Computed values

Hg4ZnSTe4 (Cm)
functional: r²SCAN
conventional cell volume: 637.1 Å³
number of atoms in the cell: 20